Simulation summary

| Compound | Symmetry | Theory | Result |
|---|---|---|---|
| K3TiF6 | P-1 | r2SCAN+U | hole effective mass along [110] 34 m_0 |
| La3CuO2S3 | Pnma | r2SCAN | mh* along a 0.33 m_0; effective mass of holes in the b direction 2.4 m_0; hole eff. mass (c direction) 3.0 m_0 |
| WOCl3 (tungsten(V) oxytrichloride) | P4_2/mnm | r2SCAN+U+rVV10 | m* of holes parallel to the (001) plane 18 m_0; hole eff. mass (c direction) 22 m_0 |
| K4AgBr5 | I4 | r2SCAN+rVV10 | m* of holes parallel to the (001) plane 45 m_0; hole eff. mass (c direction) 0.79 m_0 |